Calculated properties

With r2SCAN+U+rVV10 and HSE06, we obtain for Cs2NiO2 [I4/mmm] a wavenumber ν̃ of the most intense IR line of 837 cm-1, an I$_{IR}$ of the strongest band of 792 km/mol, a sum of IR intensities of 1305 km/mol and a highest infrared-active longitudinal optical mode frequency of 891 cm-1.